formula, space group, system, theory, remark, result
trigonal Sb₄AsTe₇, P3̄m1, -, r2SCAN+rVV10, -, density 6.40 g/cm³; energy above competing phases 52 meV/atom; cohesive energy 2.71 eV/atom; states at Fermi level 0.41 per eV per atom
monoclinic C₁₃H₁₃NO₂S, P2₁, -, r2SCAN+rVV10, -, elastic constant (C11) 15.5 GPa; elastic constant (C12) 10.8 GPa; elastic constant (C13) 7.9 GPa; elastic constant (C22) 14.0 GPa; elastic constant (C23) 9.3 GPa; elastic constant (C33) 30.0 GPa
tetragonal AlRh₂Ta, P4/mmm, -, DFT-PBEsol, -, elastic constant C13 172.6 GPa; elastic constant C33 363.7 GPa; elastic constant C44 137.0 GPa; Poisson's ratio (Hill average) 0.287; longitudinal speed of sound in a polycrystal 5.718 km/s; transverse speed of sound in a polycrystal 3.125 km/s
rhombohedral SnGe₁₅, R3m, "neutral V_Ge center (site 14 of 15), Sn-rich limit, 48-atom supercell", DFT-r2SCAN, doubtful, formation energy 2.8 eV